Computed values

Task: estimate the r2SCAN meta-GGA result for orthorhombic Cu₈GeS₆.
Answer: mean Cu Bader volume 12.9 Å³, mean Ge Bader volume 11.6 Å³ and mean S Bader volume 20.4 Å³

Q: What does r2SCAN meta-GGA give for K₃ZnF₆ (space group #2)?
A: The computed E_g (insulating spin channel) is 6.83 eV.

Q: What does r2SCAN meta-GGA give for NbPd9Zn2 (space group P4/mmm)?
A: The interband ε_2 at 3 eV is 16 and the interband ε_2 at 5 eV is 6.0.

Q: What does r2SCAN meta-GGA give for VNiP₂ (space group #62)?
A: The B_0 is 185 GPa.

Task: estimate the WC result for Co₅Al₂In (space group #139).
Answer: computed bandgap 0.0 eV

Q: What does r2SCAN meta-GGA give for CaNi₉Si₂ (space group #141)?
A: The DOS at E_F is 0.86 per eV per atom.

Q: What does r²SCAN+rVV10 with HSE06 band edges give for the rhombohedral RbNdS₂(0001)/tetragonal Ba₂ZnN₂(110) heterojunction (remark: 4f levels left out)?
A: The VBO (film relative to the substrate) is 0.57 eV and the CBO (film relative to the substrate) is 2.47 eV.

Q: What does HSE06 hybrid DFT give for C on O's site next to F on O's site in monoclinic HfO2 (space group P21/c) (remark: at or just beyond a band edge in HSE06)?
A: The (−1/−2) CTL above the VBM is 5.80 eV and the (−1/−2) CTL below the CBM is -0.11 eV.

Task: estimate the r2SCAN meta-GGA result for TlBi₂PuO₈ (space group #12).
Answer: average electron effective mass 1.90 m0

Q: What does r2SCAN meta-GGA give for a scandium-for-germanium substitution in beta-trigermanium tetranitride (space group #176) (substitution level 1/12)?
A: The substitutional energy is -1.1 eV.

Task: estimate the r²SCAN+rVV10 with HSE06 band edges result for a vacant gallium site in Ga₂GeTe (space group #122) (defect formation energy minimized over growth conditions) (remark: further charges may be stable).
Answer: formation energy for E_F in the middle of the band gap 1.83 eV

Q: What does r2SCAN meta-GGA give for ErCoIn₅ (space group #123)?
A: The reflectance at 450 nm is 62 %, the reflectance at 550 nm is 66 %, the reflectance at 633 nm is 59 % and the reflectance at 650 nm is 58 %.

Q: What does DFT (PBEsol) give for La₃NTeSe(010) surface (space group #11) (thickness t = 8.4 Å)?
A: The density of electronic states g(E) within roughly 0.2 eV on either side of the Fermi level is 0.785 states/eV per atom.

Task: estimate the HSE06 hybrid DFT result for C13H14FeO5 (space group P-1).
Answer: computed smallest direct band-gap energy E_g,dir 5.07 eV and computed E_g^SOC 5.07 eV

Task: estimate the r²SCAN+D3(BJ) result for TiMo₃S₄Te₄ (space group #156).
Answer: formation energy -0.7 eV/atom

Q: What does vdW-DF-C09 give for RuPdP (space group #216)?
A: The V/N is 14 A^3/atom.

Q: What does r²SCAN with HSE06 band edges give for a fluorine-for-sulfur substitution in CuGaSeS (space group #24)?
A: The (+1/−1) CTL above the VBM is 1.21 eV and the (+1/−1) CTL below the CBM is 0.53 eV.

Task: estimate the r²SCAN with HSE06 band edges result for a dysprosium-for-barium substitution in Ba₂Mg(BO₃)₂ (space group #166) (defect formation energy minimized over growth conditions).
Answer: formation energy for E_F in the middle of the band gap 1.14 eV

Task: estimate the r2SCAN meta-GGA result for the (101) surface of Co3Si2P4 (space group P21/c).
Answer: surface energy 1.6 J m⁻²

Q: What does HSE06 hybrid DFT give for NaHgSbTe₄ (space group #82)?
A: The C33 is 14.42 GPa, the C44 is 4.26 GPa, the Poisson's ratio (Hill) is 0.358, the longitudinal sound velocity v_l (polycrystalline) is 1.813 km s⁻¹, the aggregate shear-wave velocity V_S is 0.853 km s⁻¹ and the Debye temperature derived from elastic moduli is 82.79 K.

Task: estimate the r2SCAN meta-GGA result for Ni₇Ir₃ (space group #12).
Answer: B_0 247 GPa

Task: estimate the r2SCAN meta-GGA result for BiMgIO₆ (space group #149) (temperature: 600 K).
Answer: third-order force as a percentage of the second-order force for classical thermal displacements 19, percentage of the inverse lifetime of heat-carrying phonons due to four-phonon collisions 13 and wave-like tunneling share of κ_L in percent 16

Q: What does r²SCAN+rVV10 give for a-In₃₀.₄Ga₆.₇Sn₂.₄O₆₀.₅ (remark: a learned potential made the glass)?
A: The amorphous limit of thermal conductivity (Cahill–Pohl) at room temperature is 0.92 W m-1 K-1, the Cahill–Pohl κ_min in the high-temperature limit is 1.0 W m-1 K-1, the longitudinal sound speed c_L is 5.11 km s⁻¹ and the shear wave speed is 2.53 km s⁻¹.

Task: estimate the r2SCAN meta-GGA result for Mg₈IrAg₂ (space group #71).
Answer: mean Bader effective charge Q_B of Mg 1.44 e, mean Bader effective charge Q_B of Ir -5.33 e and mean Bader effective charge Q_B of Ag -3.09 e

Q: What does r2SCAN meta-GGA give for Ti₅Bi (space group #65)?
A: The computed E_g^SOC is 0.00 eV.

Q: What does r2SCAN meta-GGA give for Na₃VO₄·3H₂O (space group #146)?
A: The largest squared electromechanical coupling factor for thickness-shear vibration is 9.7 %, the maximum effective transverse piezoelectric coefficient e_31,f is 0.41 C m⁻² and the maximum energy harvesting figure of merit is 2.7 GPa.

Task: estimate the r²SCAN+rVV10 result for Fr₂Cu₂Cl₅ (space group #74).
Answer: Cu 3d PDOS at E_F (states/eV/Cu atom) 0.68 and Cl 3p PDOS at E_F (states/eV/Cl atom) 0.17

Task: estimate the PET-MAD-S 1.6 (machine-learned potential) result for LiBaInCl₆ (space group #149).
Answer: Voigt–Reuss–Hill shear modulus 11.26 GPa, VRH-averaged elastic modulus E 29.76 GPa, C11 45.09 GPa, C12 21.45 GPa, C13 20.83 GPa and C33 35.57 GPa

Q: What does DFT (PBEsol) give for V₂Fe (space group #63) (constrained to the Ti₂Fe lattice) (remark: without LO-TO splitting)?
A: The maximum zone-center phonon frequency (no LO-TO splitting) is 260 cm-1.

Task: estimate the r²SCAN+rVV10 result for a-Al₂₂.₇Zr₁₁Lu₄.₂O₆₂.₂ (remark: a learned potential made the glass).
Answer: harmonic lattice specific heat C_V at 100 K 0.178 J/g·K, harmonic lattice specific heat C_V at 150 K 0.291 J/g·K, harmonic lattice specific heat C_V at 200 K 0.387 J/g·K, harmonic lattice specific heat C_V at 250 K 0.463 J/g·K, harmonic lattice specific heat C_V at room temperature 0.521 J/g·K and harmonic lattice specific heat C_V at 400 K 0.599 J/g·K

Q: What does r2SCAN meta-GGA give for LaNiCN (space group #129)?
A: The unscreened Drude plasma frequency ħω_p is 3.71 eV, the minimum principal-axis bare plasma energy ħω_p,min is 1.81 eV, the first (lowest) plasmon energy is 13.70 eV, the solar absorptance α_s (opaque) is 55 %, the daylight transmission at 10 nm thickness is 48 % and the spectral width of the hyperbolic regime is 0.00 eV.

Q: What does r2SCAN meta-GGA give for AuHfN (space group R-3m)?
A: The DOS at the Fermi level (SOC included) is 0.016 per eV per atom.